Formula, Space group, System, Method, Remark, Result, experimental value
Co2FeSn, P4/mmm, -, r2SCAN meta-GGA, -, lowest Γ-point phonon frequency excluding acoustic modes (imaginary reported as negative) 127.2 cm-1, -
holmium bromide (HoBr3), C2/m, -, r²SCAN+rVV10, 4f levels left out, energy above the ground-state hull 0.0 meV per atom; theoretical density 4.97 g cm⁻³, "HoBr3 (FeCl3 type, R-3): density 4.86 g/cm³"
SrZnPuO5, C2/c, -, r²SCAN+U, -, 3d orbital population per Zn atom (occupied states) 9.9; occupied Zn 3d band center relative to the valence band maximum -4.97 eV; 6d orbital population per Pu atom (occupied states) 1.6; occupied Pu 6d band center relative to the valence band maximum -3.57 eV; 5f orbital population per Pu atom (occupied states) 4.7; occupied Pu 5f band center relative to the valence band maximum -1.90 eV, -
MgNi2RuC, P4/mmm, -, r2SCAN meta-GGA, -, hyperbolic bandwidth 0.00 eV; absorptive part ε2 of the interband dielectric function averaged from 800 to 2500 nm 39, -
Ni4Zn3In, R-3m, -, r2SCAN meta-GGA, -, reflectivity at 450 nm 32 %; reflectivity at 550 nm 52 %; reflectivity at 633 nm 58 %; reflectivity at 650 nm 58 %, -
C2Cl4N3P, Cmcm, -1% axial strain in the [001] direction, r²SCAN+D3(BJ), -, volume 19 A^3/atom, -
CaSe4Br6, P-1, -, r²SCAN+rVV10 shifted to the HSE06 gap, -, "n (λ = 589 nm, E at 27° to a) 2.79; refractive index at 36° from [001] at a wavelength of 589 nm 3.18; real part of the refractive index at 589 nm with the electric field 45° off the b axis 3.26", -
C6H4F4Br2N2, P-1, -, HSE06+D3, doubtful, electron band mass 5.49 m₀, -
Sr2CrVO6, Fm-3m, evaluated at temperature T = 300 K, r²SCAN+U, -, cutoff frequency for 50% of the phonon heat transport in 100 nm grains 161 cm-1; cutoff frequency for 90% of the phonon heat transport in 100 nm grains 335 cm-1, -
RbK2H3, P-3m1, -, HSE06 hybrid DFT, -, computed smallest direct gap 4.23 eV; computed energy gap including spin-orbit interaction 4.23 eV, -
C15H16N5O3, P-1, -, r²SCAN+rVV10, -, energy above the ground-state hull 259 meV per atom; cohesive energy per atom 4.89 eV per atom; theoretical density 1.50 g cm⁻³, -
C7H10Cl3NO4, P3_1, -, r²SCAN+rVV10, -, N-site Vzz 2.78 ×10²¹ V/m²; EFG asymmetry (N) 0.85; size of the N NMR quadrupolar coupling CQ 1.38 MHz; highest NQR transition frequency for N 1.32 MHz, -
Ca4OCl6, P6_3mc, -, r2SCAN meta-GGA, -, largest linear electro-optic coefficient 0.79 pm/V; maximum n³r 4.31 pm/V; maximum electro-optic figure of merit n³r/ε (ε along the field) 0.43 pm/V, -
V2MoRh, P4/mmm, -, r2SCAN meta-GGA, -, mean local plus induced spin moment per V atom 0.37 Bohr magnetons, -
La3Al5S12, Ia-3d, -, r2SCAN meta-GGA, -, average volume of lanthanum atoms by Bader partitioning 20.5 Å3; average volume of aluminum atoms by Bader partitioning 5.1 Å3; average volume of sulfur atoms by Bader partitioning 29.2 Å3, -
PrSbO4, P2_1/c, 121Sb Mössbauer spectroscopy, r2SCAN meta-GGA, -, Sb Mössbauer shift δ (w.r.t. InSb) 8.06 mm/s; Sb quadrupole coupling constant -3.24 mm/s; Sb-site Vzz 7.39 ×10²¹ V/m²; EFG asymmetry (Sb) 0.15, -
UAm3O7, Cmcm, -, r²SCAN+U, -, modulus of the U atomic spin moment with SO coupling 0.90 Bohr magnetons; net spin moment with SOC 18.44 μB per formula unit, -
SrInBi, P3m1, -, r²SCAN+rVV10, -, Sr-site Vzz 2.50 ×10²¹ V/m²; EFG asymmetry (Sr) 0.00; size of the Sr NMR quadrupolar coupling CQ 18.4 MHz; highest NQR transition frequency for Sr 3.07 MHz; In-site Vzz -6.76 ×10²¹ V/m²; EFG asymmetry (In) 0.00, -
Ir2Cd3H12, P1, -, r2SCAN meta-GGA, -, stiffness coefficient c24 4.6 GPa; stiffness coefficient c25 -4.5 GPa; stiffness coefficient c26 -1.4 GPa; stiffness coefficient c34 9.1 GPa; stiffness coefficient c35 -3.2 GPa; stiffness coefficient c36 -3.8 GPa, -
Pt2Au3, R-3m, -, r2SCAN meta-GGA, -, shear elastic modulus 35.6 GPa; Young's modulus 101 GPa; Poisson coefficient 0.41; theoretical density 19.7 g cm⁻³; B 193 GPa; universal elastic anisotropy (AU) 1.5, -
Cr3N2, I4/mmm, -, r2SCAN meta-GGA, -, stiffness coefficient c11 438 GPa; stiffness coefficient c12 106 GPa; stiffness coefficient c13 48.3 GPa; stiffness coefficient c33 412 GPa; stiffness coefficient c44 103 GPa; stiffness coefficient c66 192 GPa, -
MgCdTe2, P-4m2, -, r²SCAN+rVV10, -, incompressibility 40 GPa, -
gadolinium gallium garnet (Gd3Ga5O12), -, -, r2SCAN meta-GGA, the magnetic order is undecided, net spin moment 0.0 μB per atom, -
Cu2Si, Cmcm, -, r2SCAN meta-GGA, -, ΔHf 0.0 eV per atom, -
Ac2UAs2N2, C2/m, -, r2SCAN meta-GGA, -, 5f orbital population per U atom (occupied states) 2.8; occupied U 5f band center relative to the valence band maximum -1.73 eV; 4s orbital population per As atom (occupied states) 1.5; occupied As 4s band center relative to the valence band maximum -9.37 eV; 4p orbital population per As atom (occupied states) 3.6; occupied As 4p band center relative to the valence band maximum -1.30 eV, -
VCr2Ga, Ama2, evaluated at temperature T = 600 K, r2SCAN meta-GGA, "metallic, and in good metals electrons carry most of the heat; the lattice part leaves out scattering by electrons, so may be too high", κL along a 9.2 W/(m·K); lattice thermal conductivity along the b axis 7.8 W/(m·K); κ_lat (c axis) 7.8 W/(m·K), -
film of NdZn (100) [Pm-3m] on YPt3 (100) [Pm-3m], -, -, r²SCAN+rVV10, -, work of separation per unit area 4.40 J m-2; shortest distance across the interface 2.38 angstrom; ΔΦ (NdZn relative to YPt3) -1.18 eV, -
C9H6CoN8O2, C2, -, r²SCAN+rVV10, -, energy above the ground-state hull 402 meV per atom; cohesive energy per atom 5.02 eV per atom; theoretical density 1.94 g cm⁻³, -
indium antimonate (InSbO4), P2_1/c, evaluated at temperature T = 300 K, r2SCAN meta-GGA, -, median free path of the heat carriers 64 nm; median group velocity vg of the heat carriers 3.4 km s⁻¹; thermal-conductivity-weighted median phonon lifetime 18 ps, -
In2AlSb3, I-4m2, In vacancy, r²SCAN+rVV10 with HSE06 band edges, -, unpaired-electron count n_unp at a net charge of 0 1; unpaired-electron count n_unp at a net charge of -1 0.00; unpaired-electron count n_unp at a net charge of -2 1; unpaired-electron count n_unp at a net charge of -3 0.00, -
MnRh6Ga, P4/mmm, -, r2SCAN meta-GGA, -, "normalized volume derivative of the magnetic moment, (V/M)(dM/dV) 0.87; B 230 GPa", -
GaB4P4Sb, I-4, "neutral interstitial H atom (H_i), 30-atom host supercell, chemical potentials taken from the elemental phases", DFT (PBEsol), -, formation enthalpy 1.7 eV, -